At the r2SCAN level, Al8SiCN4S2 in Amm2 shows a mean distance from Si to its 4 nearest neighbours of 2.279 Å.